According to G₀W₀@HSE06, Mn3MoO6 [R3] (start: HSE06) has a G₀W₀(HSE06) fundamental gap of 2.18 eV, a minimum spin-conserving direct band gap (HSE06+G0W0) of 2.24 eV, an energy separation between spin-up and spin-down conduction band minima from one-shot GW on HSE06 of 0.17 eV and an exchange splitting of the valence band maximum from G0W0 on top of HSE06 of 0.35 eV.